Boltzmann equation in r2SCAN gives gamma-Li$_3$PO$_4$ a relative coherence contribution to the lattice thermal conductivity at room temperature (BTE, r2SCAN) of 5 %, a κ$_l$,avg at room temperature (r²SCAN) of 12.52 W m⁻¹ K⁻¹, a lattice thermal conductivity anisotropy ratio κ$_{max}$/κ$_{min}$ at room temperature (BTE, r2SCAN) of 1.28, a worst-direction phonon thermal conductivity k$_{ph}$ at room temperature (Boltzmann transport, r2SCAN) of 10.60 W m⁻¹ K⁻¹ and an average frequency-normalised phonon linewidth at room temperature (Boltzmann transport, r2SCAN) of 1.6 %. r2SCAN, harmonic predicts that NdAuSb (P63/mmc) has an edge wavenumber ratio ν$_{high}$/ν$_{low}$ for the first gap in the r2SCAN lattice vibration spectrum (1 in the absence of a gap) of 1, a highest phonon frequency calculated with r2SCAN of 155 cm^-1, a lowest zone-centre optical mode frequency calculated with r2SCAN (negative if imaginary) of 35 cm^-1, a Sb phonon band center from r2SCAN of 119 cm^-1, a one-dimensional root-mean-square displacement of antimony at 298 K from r2SCAN of 0.084 Å and a one-dimensional root-mean-square displacement of antimony at 0 K from r2SCAN of 0.0365 Å.